When Zn2VTi3 (P4/mmm) is calculated with DFT-r2SCAN, the distance to the convex hull is 3 meV per atom, the E_coh per atom is 3.79 eV atom⁻¹, the total density of states (TDOS) at E_F is 0.56 per eV per atom, the bare Sommerfeld coefficient is 7.86 mJ/(mol K²) and the ρ_calc is 5.78 g/cc.
We ran DFT-r2SCAN on AlRe3Sc2 (P63/mmc) and found that its distance to the convex hull is 0.0 meV per atom, its E_coh per atom is 6.15 eV atom⁻¹, its total density of states (TDOS) at E_F is 0.62 per eV per atom, its bare Sommerfeld coefficient is 8.76 mJ/(mol K²), its ρ_calc is 10.97 g/cc and its DFT+SOC formation energy is -0.433 eV atom⁻¹.
When Ga4ZnPd3Ba2 (P-4m2) is calculated with DFT-r2SCAN, the distance to the convex hull is 56 meV per atom, the E_coh per atom is 3.53 eV atom⁻¹, the total density of states (TDOS) at E_F is 0.53 per eV per atom, the bare Sommerfeld coefficient is 12.5 mJ/(mol K²) and the ρ_calc is 7.26 g/cc.
We ran DFT-r2SCAN on InFeNb6 (Pm-3) and found that its distance to the convex hull is 46 meV per atom, its E_coh per atom is 5.71 eV atom⁻¹, its total density of states (TDOS) at E_F is 0.86 per eV per atom, its bare Sommerfeld coefficient is 16.24 mJ/(mol K²) and its ρ_calc is 8.55 g/cc.